{"compound": "Na₃ScAl₂Se₆", "space_group": "C2/m, monoclinic", "method": "r²SCAN", "nearest-neighbour bond length d(Al–Se) [Å]": 2.59, "nearest-neighbour bond length d(Sc–Se) [Å]": 2.71, "nearest-neighbour bond length d(Na–Se) [Å]": 2.91}